First-principles data

Crystal  Space group  Functional  Remark  Total magnetic moment per formula unit [μB]
Al₈V₇SiO₂₈  No. 1  HSE06  the magnetic order is undecided  7.00
HfOsB₂  No. 62  r2SCAN  -  0.00